Simulation summary

crystal  case  theory  remark  result
amorphous Al3O3N  interstitial H  HSE  this method missed its lab check in oxides; a learned potential made the glass  standard deviation over sites of the vertical level above valence band (charge -1 to 0) 0.46 eV
amorphous TiO2  Ir on Ti's site  HSE  this method missed its lab check; a learned potential made the glass; only 2 of 6 sites gave a value  standard deviation over sites of the vertical level above valence band (charge -2 to -3) 0.18 eV
a-ZrO2  Pd substituting for Zr (Pd_Zr)  HSE  this method missed its lab check; a learned potential made the glass  standard deviation over sites of the vertical level above valence band (charge +1 to 0) 0.47 eV; standard deviation over sites of the vertical level above valence band (charge 0 to -1) 0.59 eV; standard deviation over sites of the vertical level above valence band (charge -1 to 0) 0.46 eV; standard deviation over sites of the vertical level above valence band (charge -1 to -2) 0.63 eV; standard deviation over sites of the vertical level above valence band (charge -2 to -1) 0.32 eV; standard deviation over sites of the vertical level above valence band (charge -3 to -2) 0.34 eV
amorphous In2O3  Ca on In's site  HSE  this method missed its lab check; a learned potential made the glass; only 2 of 6 sites gave a value  standard deviation over sites of the vertical level above valence band (charge -1 to 0) 0.02 eV
a-La2Si2O7  Pt interstitial defect (Pt_i)  HSE  this method missed its lab check; a learned potential made the glass; only 2 of 6 sites gave a value  standard deviation over sites of the vertical level above valence band (charge +3 to +4) 0.12 eV